DFT results

Within DFT-r2SCAN, CoRh4Pt [No. 123] is found to have a magnetization M of 0.6 Bohr magnetons per atom.
Within DFT-r2SCAN, Ti2Os3Si [No. 139] is found to have a magnetization M of 0.0 Bohr magnetons per atom.